DFT results

tetragonal CuCd<sub>2</sub>GaTe<sub>4</sub> (I-4, No. 82)
functional: r2SCAN, harmonic, at constant volume
C<sub>v</sub> (r2SCAN, harmonic, T = 298 K): 193.6 J/(mol K)

Mg3HfNi8Ga4 (Pm-3m)
functional: r2SCAN, harmonic, at constant volume
C<sub>v</sub> (r2SCAN, harmonic, T = 298 K): 371 J/(mol K)

RuTeSe (P213)
functional: r2SCAN+rVV10, harmonic, at constant volume
C<sub>v</sub> (r2SCAN, harmonic, T = 298 K): 69.6 J/(mol K)

orthorhombic Rb<sub>3</sub>Tl<sub>3</sub>Bi<sub>2</sub> (Cmcm, No. 63)
functional: r2SCAN, harmonic, at constant volume
C<sub>v</sub> (r2SCAN, harmonic, T = 298 K): 198.4 J/(mol K)

MoSi2-type HfPd<sub>2</sub>
functional: r2SCAN, harmonic, at constant volume
C<sub>v</sub> (r2SCAN, harmonic, T = 298 K): 72.6 J/(mol K)

monoclinic YAl<sub>7</sub>N<sub>8</sub> (Cm, No. 8)
functional: r2SCAN, harmonic, at constant volume
C<sub>v</sub> (r2SCAN, harmonic, T = 298 K): 254 J/(mol K)

orthorhombic LaRhS<sub>3</sub> (Pnma, No. 62), element: Rh
functional: r2SCAN+rVV10, harmonic, at constant volume
C<sub>v</sub> (r2SCAN, harmonic, T = 298 K): 112.5 J/(mol K)

rhombohedral AuSb<sub>3</sub> (R-3m, No. 166)
functional: r2SCAN+rVV10, harmonic, at constant volume
C<sub>v</sub> (r2SCAN, harmonic, T = 298 K): 98.0 J/(mol K)

hexagonal ScRu<sub>3</sub>Be<sub>2</sub>Al<sub>6</sub> (P6/mmm, No. 191)
functional: r2SCAN, harmonic, at constant volume
C<sub>v</sub> (r2SCAN, harmonic, T = 298 K): 253 J/(mol K)

tetragonal ordered Hf<sub>0.75</sub>Zr<sub>0.25</sub>O<sub>2</sub> (I-42m, No. 121)
functional: r2SCAN, harmonic, at constant volume
C<sub>v</sub> (r2SCAN, harmonic, T = 298 K): 56.7 J/(mol K)

hexagonal YNiIn (P-62m, No. 189)
functional: r2SCAN, harmonic, at constant volume
C<sub>v</sub> (r2SCAN, harmonic, T = 298 K): 72.3 J/(mol K)

PbLa3O6 (R-3), element: Pb
functional: r2SCAN, harmonic, at constant volume
C<sub>v</sub> (r2SCAN, harmonic, T = 298 K): 216 J/(mol K)

monoclinic TlGaO<sub>2</sub>(OH)<sub>2</sub> (Cm, No. 8)
functional: r2SCAN+rVV10, harmonic, at constant volume
C<sub>v</sub> (r2SCAN, harmonic, T = 298 K): 124.8 J/(mol K)

Zr3SiO8 (I-42m)
functional: r2SCAN, harmonic, at constant volume
C<sub>v</sub> (r2SCAN, harmonic, T = 298 K): 211 J/(mol K)

orthorhombic K<sub>2</sub>PtAs<sub>2</sub> (Cmcm, No. 63)
functional: r2SCAN, harmonic, at constant volume
C<sub>v</sub> (r2SCAN, harmonic, T = 298 K): 120.5 J/(mol K)

DyVO4 (I41/a)
functional: r2SCAN, harmonic, at constant volume
C<sub>v</sub> (r2SCAN, harmonic, T = 298 K): 110.4 J/(mol K)

triclinic SnAsS (P-1, No. 2)
functional: r2SCAN+rVV10, harmonic, at constant volume
C<sub>v</sub> (r2SCAN, harmonic, T = 298 K): 69.6 J/(mol K)

La2Cu15Al2 (R-3m)
functional: r2SCAN, harmonic, at constant volume
C<sub>v</sub> (r2SCAN, harmonic, T = 298 K): 450 J/(mol K)

Ag3Al (P63/mmc)
functional: r2SCAN, harmonic, at constant volume
C<sub>v</sub> (r2SCAN, harmonic, T = 298 K): 96.4 J/(mol K)
measured: Ag3Al (P4332): heat capacity 101 J/(mol K) (298 K)

orthorhombic Fe<sub>6</sub>GeTe<sub>6</sub>S<sub>2</sub> (C222, No. 21)
functional: r2SCAN+rVV10, harmonic, at constant volume
C<sub>v</sub> (r2SCAN, harmonic, T = 298 K): 351 J/(mol K)

tetragonal Cu<sub>2</sub>InBS<sub>4</sub> (I-42m, No. 121)
functional: r2SCAN, harmonic, at constant volume
C<sub>v</sub> (r2SCAN, harmonic, T = 298 K): 169.6 J/(mol K)

dolomite calcium magnesium carbonate (CaMg(CO3)2) (R-3, No. 148)
functional: r2SCAN, harmonic, at constant volume
C<sub>v</sub> (r2SCAN, harmonic, T = 298 K): 153 J/(mol K)
measured: heat capacity 157.7 J/(mol K) (dolomite, powder, 297.89 K)

orthorhombic Hf<sub>2</sub>ZnN (Cmcm, No. 63), element: Zn
functional: r2SCAN, harmonic, at constant volume
C<sub>v</sub> (r2SCAN, harmonic, T = 298 K): 87.2 J/(mol K)

orthorhombic Ga<sub>5</sub>P<sub>3</sub>Se<sub>3</sub> (Pmc2<sub>1</sub>, No. 26)
functional: r2SCAN+rVV10, harmonic, at constant volume
C<sub>v</sub> (r2SCAN, harmonic, T = 298 K): 248 J/(mol K)

tetragonal ordered Cd<sub>0.5</sub>Zn<sub>0.5</sub>Te (I-42d, No. 122)
functional: r2SCAN+rVV10, harmonic, at constant volume
C<sub>v</sub> (r2SCAN, harmonic, T = 298 K): 48.4 J/(mol K)

TiTaN (P4/nmm)
functional: r2SCAN, harmonic, at constant volume
C<sub>v</sub> (r2SCAN, harmonic, T = 298 K): 59.1 J/(mol K)

tetragonal Na<sub>4</sub>RuO<sub>4</sub> (I4/m, No. 87)
functional: harmonic phonons (r2SCAN, with PBEsol+U's Born charges)
C<sub>v</sub> (r2SCAN, harmonic, T = 298 K): 186.3 J/(mol K)

Ho4PdZn3 (P4/mmm)
functional: r2SCAN, harmonic, at constant volume
C<sub>v</sub> (r2SCAN, harmonic, T = 298 K): 195.2 J/(mol K)

PbNd3Hf3SbO14 (No. 152), element: Pb
functional: r2SCAN, harmonic, at constant volume
C<sub>v</sub> (r2SCAN, harmonic, T = 298 K): 438 J/(mol K)

L12 Ni<sub>3</sub>Ga
functional: r2SCAN, harmonic, at constant volume
C<sub>v</sub> (r2SCAN, harmonic, T = 298 K): 92.4 J/(mol K)

orthorhombic AgInSeS (I2<sub>1</sub>2<sub>1</sub>2<sub>1</sub>, No. 24)
functional: r2SCAN+rVV10, harmonic, at constant volume
C<sub>v</sub> (r2SCAN, harmonic, T = 298 K): 94.0 J/(mol K)

tetragonal aluminum arsenate (AlAsO<sub>4</sub>) (I-4, No. 82)
functional: r2SCAN+rVV10, harmonic, at constant volume
C<sub>v</sub> (r2SCAN, harmonic, T = 298 K): 99.0 J/(mol K)